DFT results

At the HSE06 level, Ag₂RuO₂F₄ (space group C2/m) shows a computed lowest direct bandgap of 2.07 eV and a computed fundamental gap including spin–orbit effects of 1.96 eV. At the r2SCAN level, Sr2LaY (space group P4mm) shows a La 5d orbital occupancy per atom of 2.5, a DOS-weighted average of E − E_F over occupied La 5d states of -0.75 eV, a La 4f orbital occupancy per atom of 0.1, a DOS-weighted average of E − E_F over occupied La 4f states of -0.57 eV, an Y 4d orbital occupancy per atom of 1.9 and a DOS-weighted average of E − E_F over occupied Y 4d states of -0.73 eV. According to r2SCAN, Ca₄LuO(BO₃)₃ (space group Cm) (temperature: 300 K) has a cubic force at classical thermal amplitudes (% of harmonic) of 14. According to r2SCAN and r2SCAN+rVV10, BaSrMgAsP (space group Cmc21) (remark: signs depend on the cell's orientation) has an electro-optic coefficient r33 of 3.28 pm/V, an electro-optic coefficient r42 of -2.05 pm/V, an electro-optic coefficient r23 of -1.94 pm/V, an electro-optic coefficient r13 of -1.42 pm/V and an electro-optic coefficient r51 of -0.76 pm/V. At the r2SCAN level, Ca₂Al₂O₅ (space group Ima2) shows a root-mean-square displacement of Ca along one axis at 0 K of 0.046 Å, a root-mean-square displacement of Al along one axis at 0 K of 0.044 Å and a root-mean-square displacement of O along one axis at 0 K of 0.054 Å. According to r2SCAN+U+rVV10, MnHfCl6 (space group R-3) has a d_NN(Hf–Cl) of 2.45 Å and a d_NN(Mn–Cl) of 2.54 Å. According to r2SCAN+rVV10, C₁₀H₁₅N₃OS (space group P1̄) has a convex hull distance ΔE_hull of 161 meV atom⁻¹, an E_coh of 4.57 eV per atom and a D_calc of 1.37 g/cm³. According to HSE06, a (100) film of ScZrIn (thickness ≈ 8 Å, Ga substituted for the outermost In) has a density of states N(E) averaged over approximately E_F ± 0.2 eV of 0.774 states/eV per atom.